Computed values

formula	space group	method	remark	result
ordered In₀.₂₅Ga₀.₅Al₀.₂₅P	No. 160	DFT-PBEsol	-	cell volume (hexagonal axes) 515.1 Å³; number of atoms in the cell 24
AlGaSc₄N₂	No. 187	PET-OMAD-S (machine-learned potential)	-	unit cell volume 124.5 Å³; number of formula units Z 1
Na2Mn3Cl8	R-3m	r2SCAN+U+rVV10	-	unit cell volume (hexagonal axes) 921.6 Å³; number of formula units Z 3
Au₅Ca₂Si₂	No. 123	DFT (r2SCAN)	-	unit cell volume 174.2 Å³; number of atoms in the cell 9
BeBF₅	No. 9	r2SCAN+rVV10	-	cell volume (28 atoms) 315.8 Å³; volume per atom 11.28 Å³
HfAu8	I4/mmm	DFT (r2SCAN)	-	volume of the conventional unit cell 322.2 Å³; number of formula units Z 2
CuAu-I ordered In₀.₅Ga₀.₅As	-	SevenNet-0 (machine-learned potential)	-	unit cell volume 106.6 Å³; number of atoms in the cell 4; volume per atom 26.65 Å³
NbTi₂Se₆	No. 148	r2SCAN+D3(BJ)	-	volume of the conventional unit cell (hexagonal axes) 588.9 Å³; number of atoms in the cell 27
Mo₈WY₇F₄₈	No. 148	r2SCAN+U	-	cell volume (hexagonal axes, Z = 3) 3201 Å³
Ir₃Ge₂	No. 164	DFT (r2SCAN)	-	cell volume 76.55 Å³; number of formula units Z 1
AlIn₅N₃As₃	No. 156	DFT-PBEsol	-	cell volume V (Z = 1) 243.1 Å³
Fe6Co2PdPtNi2	Cm	EAM (force field)	-	unit cell volume 284.3 Å³; number of atoms in the cell 24
MnKP	No. 129	DFT-PBE	not the ground state	volume of the conventional unit cell (6 atoms) 153.1 Å³
NiC₂N₂SeS	No. 8	rev-vdW-DF2	-	cell volume V (14 atoms) 229.3 Å³
GaOF	No. 62	r2SCAN+rVV10	-	unit cell volume 134.5 Å³; number of formula units Z 4
SnGeSb₄Se₈	No. 10	DFT-PBE	-	cell volume V 363.0 Å³; number of formula units Z 1